First-principles data

CoPt₃ in Pm3̄m / vdW-DF2 / volume of the unit cell 65.08 Å³ / number of atoms in the cell 4